Calculated properties

Task: estimate the PBE result for the (100) facet of indium bismuthide (P4/nmm) (5.0 Å film) (remark: doubtful).
Answer: D(E) averaged from about 0.2 eV below to about 0.2 eV above EF 0.208 states/eV per atom